DFT results

Cu2ZnGeTe3S (Cm); r2SCAN+rVV10; Cv(50 K): 74.4 J/(mol K); Cv(100 K): 136.8 J/(mol K); Cv(200 K): 178.4 J/(mol K); Cv(298 K): 189.6 J/(mol K); Cv(600 K): 196.8 J/(mol K); Cv(1000 K): 198.4 J/(mol K)
Y-Sc compound YSc2 (C2/m); r2SCAN meta-GGA; distance to the convex hull: 38 meV per atom; cohesive energy of the solid: 4.02 eV per atom; density of states at the Fermi level: 0.77 per eV per atom; bare Sommerfeld coefficient: 5.43 mJ/(mol K²); mass per unit volume: 3.57 g/cm³